Calculated properties

Ni3OF5 in #1 by r2SCAN+U shifted to the HSE06 gap -> E_onset (direct absorption, α = 1/μm) 3.45 eV, computed absorption threshold measured from the band-gap energy 0.54 eV, E_onset (direct absorption, α = 10/μm) 3.59 eV, absorption coefficient at 589 nm from direct transitions 0.00 per μm, ideal solar cell efficiency for a 0.5 μm thick absorber with direct absorption only 3.0 %
TbMn2O5 in #55 by r2SCAN+U shifted to the HSE06 gap (remark: 4f levels left out) -> E_onset (direct absorption, α = 1/μm) 3.39 eV, computed absorption threshold measured from the band-gap energy 0.30 eV, E_onset (direct absorption, α = 10/μm) 3.69 eV, absorption coefficient at 589 nm from direct transitions 0.00 per μm, ideal solar cell efficiency for a 0.5 μm thick absorber with direct absorption only 2.1 %